| compound | space group | functional | volume of the conventional unit cell (12 atoms) [Å³] | volume per atom [Å³] |
|---|---|---|---|---|
| InPtSi | F-43m | PET-MAD-S 1.6 (machine-learned potential) | 228.7 | 19.05 |